Simulation summary

La3Ir2Cu3 (Cmcm) / DFT (r2SCAN) / La 5d orbital occupancy per atom 2.2 / occupied La 5d band center relative to the Fermi level -2.55 eV / La 4f orbital occupancy per atom 0.2 / occupied La 4f band center relative to the Fermi level -2.03 eV / Ir 5d orbital occupancy per atom 8.2 / occupied Ir 5d band center relative to the Fermi level -2.39 eV